Simulation summary

Q: What does DFT (r2SCAN) give for V6AlSn in Pm-3?
A: The maximum local spin magnetic moment μ_spin within a sphere is 1.32 μ_B.